1. Rb$_{5}$NbS$_{4}$F$_{2}$ (space group Amm2): r2SCAN+rVV10 distance between the nearest niobium and sulfur atoms 2.28 Å, distance between the nearest rubidium and fluorine atoms 2.66 Å
2. ScPtGa$_{2}$ (space group Cmcm): r2SCAN density 9.34 g/cm^3, E$_{compound}$ − E$_{competing}$ phases -37 meV/atom, energy of cohesion 4.80 eV per atom, DOS at E$_{F}$ 0.35 per eV per atom
3. Mg$_{3}$SnSe$_{4}$(100) slab (space group I-42m), thickness t = 9.2 Å: r2SCAN+D3(BJ) computed band-gap energy 0.00 eV
4. SrPd$_{2}$In$_{3}$ (space group Cmcm): r2SCAN magnitude of e²qQ/h at the Pd site 59.4 MHz, frequency of the uppermost Pd NQR line 17.7 MHz
5. Hf$_{2}$TaC$_{2}$N (space group P-3m1): r2SCAN K$_{0}$ 283 GPa
6. TiGe (space group Pnma): r2SCAN phonon cutoff energy 38 meV
7. FePO (space group P2$_{1}$/c): PBEsol V/N 10.4 Å³/atom
8. La$_{2}$Ni$_{9}$Sb (space group Cmmm): r2SCAN+SOC spin part of the magnetisation 0.08 T
9. Ag2SiTe3 (space group Imm2): HSE06 softest optical mode frequency at q = 0 (negative if unstable) 21.95 cm-1
10. Ta3Ir4Al (space group P4/mmm): r2SCAN real part ε$_{1}$ of the complex permittivity for 633 nm light 13, imaginary part of the relative permittivity at 633 nm 15
11. YBi(PO$_{4}$)$_{2}$ (space group I-4m2): r2SCAN refractive index for light polarized perpendicular to the c axis 1.835, refractive index for light polarized along the c axis 1.952
12. Nb$_{12}$Ga$_{3}$Ge (space group Pmmm): r2SCAN electric field gradient V$_{zz}$ at Ge -0.38 ×10²¹ V/m², EFG asymmetry (Ge) 0.45, magnitude of e²qQ/h at the Ge site 1.80 MHz, frequency of the uppermost Ge NQR line 0.294 MHz